Computed values

Y2Mn3RuSi4 in P-4m2 | hybrid DFT (HSE06) (remark: doubtful) | cell volume (Z = 1) 171.5 Å³ | volume per atom 17.15 Å³
spinel Mn ferrite | r2SCAN+U+rVV10 | cell volume (56 atoms) 616.0 Å³
Sr<sub>2</sub>ZrTiO<sub>6</sub> in Pmm2, #25 | RPBE | cell volume (10 atoms) 140.4 Å³ | volume per atom 14.04 Å³
AgCSeO<sub>3</sub>F<sub>3</sub> in R-3, #148 | r2SCAN+rVV10 | cell volume (hexagonal axes) 820.8 Å³ | number of formula units Z 6